Calculated properties

MgBeSi2P4 (I-4, No. 82) / r²SCAN / root mean square atomic displacement (Mg, ∥ c, 298 K) 0.100 angstrom / u_rms of Mg perpendicular to c at 298 K 0.094 angstrom / root mean square atomic displacement (Be, ∥ c, 298 K) 0.095 angstrom / u_rms of Be perpendicular to c at 298 K 0.095 angstrom / root mean square atomic displacement (Si, ∥ c, 298 K) 0.075 angstrom / u_rms of Si perpendicular to c at 298 K 0.078 angstrom
Ba2Mn(PO4)2 (P2_1/c, No. 14) / r2SCAN+U / u_rms(Ba) along a at 298 K 0.117 angstrom / b-axis RMS displacement of Ba at 298 K 0.107 angstrom / root mean square atomic displacement (Ba, ∥ c, 298 K) 0.095 angstrom / u_rms(Mn) along a at 298 K 0.091 angstrom / b-axis RMS displacement of Mn at 298 K 0.110 angstrom / root mean square atomic displacement (Mn, ∥ c, 298 K) 0.092 angstrom
Ba3V2O3S4 (P6_3, No. 173) / r²SCAN / root mean square atomic displacement (S, ∥ c, 298 K) 0.097 angstrom / u_rms of S perpendicular to c at 298 K 0.119 angstrom
Rb2CeSc2S6 (C2/m) / r2SCAN+rVV10 / u_rms(Rb) along a at 298 K 0.153 angstrom / b-axis RMS displacement of Rb at 298 K 0.149 angstrom / root mean square atomic displacement (Rb, ∥ c, 298 K) 0.116 angstrom / u_rms(Ce) along a at 298 K 0.084 angstrom / b-axis RMS displacement of Ce at 298 K 0.081 angstrom / root mean square atomic displacement (Ce, ∥ c, 298 K) 0.105 angstrom
Ba2H3I (P-3m1, No. 164) / r²SCAN / root mean square atomic displacement (Ba, ∥ c, 298 K) 0.113 angstrom / u_rms of Ba perpendicular to c at 298 K 0.113 angstrom / root mean square atomic displacement (H, ∥ c, 298 K) 0.198 angstrom / u_rms of H perpendicular to c at 298 K 0.183 angstrom / root mean square atomic displacement (I, ∥ c, 298 K) 0.120 angstrom / u_rms of I perpendicular to c at 298 K 0.138 angstrom
Sr3Ge2B6O16 (P-1) / r²SCAN / u_rms(B) along a at 298 K 0.073 angstrom / b-axis RMS displacement of B at 298 K 0.075 angstrom / root mean square atomic displacement (B, ∥ c, 298 K) 0.071 angstrom / u_rms(O) along a at 298 K 0.084 angstrom / b-axis RMS displacement of O at 298 K 0.091 angstrom / root mean square atomic displacement (O, ∥ c, 298 K) 0.086 angstrom
RbTlSiS3 (C2/m, No. 12) / r2SCAN+rVV10 / u_rms(Rb) along a at 298 K 0.176 angstrom / b-axis RMS displacement of Rb at 298 K 0.168 angstrom / root mean square atomic displacement (Rb, ∥ c, 298 K) 0.162 angstrom / u_rms(Tl) along a at 298 K 0.169 angstrom / b-axis RMS displacement of Tl at 298 K 0.195 angstrom / root mean square atomic displacement (Tl, ∥ c, 298 K) 0.160 angstrom
RbBi(SCN)4 (P2_12_12, No. 18) / r²SCAN / u_rms(S) along a at 298 K 0.182 angstrom / b-axis RMS displacement of S at 298 K 0.169 angstrom / root mean square atomic displacement (S, ∥ c, 298 K) 0.174 angstrom
Nb14S5 (Pnma, No. 62) / r²SCAN / u_rms(Nb) along a at 298 K 0.060 angstrom / b-axis RMS displacement of Nb at 298 K 0.062 angstrom / root mean square atomic displacement (Nb, ∥ c, 298 K) 0.062 angstrom / u_rms(S) along a at 298 K 0.066 angstrom / b-axis RMS displacement of S at 298 K 0.063 angstrom / root mean square atomic displacement (S, ∥ c, 298 K) 0.067 angstrom
CaTaWO6 (P4_2nm, No. 102) / r2SCAN+U / root mean square atomic displacement (O, ∥ c, 298 K) 0.075 angstrom / u_rms of O perpendicular to c at 298 K 0.084 angstrom
Ba2Mn2Sb2O (P63/mmc) / r2SCAN+rVV10 / root mean square atomic displacement (O, ∥ c, 298 K) 0.089 angstrom / u_rms of O perpendicular to c at 298 K 0.105 angstrom
Tc5Si3 (I4/mcm, No. 140) / r²SCAN / root mean square atomic displacement (Tc, ∥ c, 298 K) 0.071 angstrom / u_rms of Tc perpendicular to c at 298 K 0.060 angstrom / root mean square atomic displacement (Si, ∥ c, 298 K) 0.094 angstrom / u_rms of Si perpendicular to c at 298 K 0.060 angstrom
TiSi2-type RuAl2 / r²SCAN / u_rms(Ru) along a at 298 K 0.057 angstrom / b-axis RMS displacement of Ru at 298 K 0.053 angstrom / root mean square atomic displacement (Ru, ∥ c, 298 K) 0.051 angstrom / u_rms(Al) along a at 298 K 0.069 angstrom / b-axis RMS displacement of Al at 298 K 0.073 angstrom / root mean square atomic displacement (Al, ∥ c, 298 K) 0.066 angstrom
PbFeP2O7 (P2_1/c, No. 14) / r2SCAN+U / u_rms(P) along a at 298 K 0.078 angstrom / b-axis RMS displacement of P at 298 K 0.075 angstrom / root mean square atomic displacement (P, ∥ c, 298 K) 0.080 angstrom / u_rms(O) along a at 298 K 0.105 angstrom / b-axis RMS displacement of O at 298 K 0.101 angstrom / root mean square atomic displacement (O, ∥ c, 298 K) 0.109 angstrom
MgZnGeO4 (P4_122, No. 91) / r²SCAN / root mean square atomic displacement (O, ∥ c, 298 K) 0.067 angstrom / u_rms of O perpendicular to c at 298 K 0.066 angstrom
HgSnSe (P3m1, No. 156) / r2SCAN+rVV10 / root mean square atomic displacement (Hg, ∥ c, 298 K) 0.133 angstrom / u_rms of Hg perpendicular to c at 298 K 0.160 angstrom / root mean square atomic displacement (Sn, ∥ c, 298 K) 0.148 angstrom / u_rms of Sn perpendicular to c at 298 K 0.135 angstrom / root mean square atomic displacement (Se, ∥ c, 298 K) 0.138 angstrom / u_rms of Se perpendicular to c at 298 K 0.138 angstrom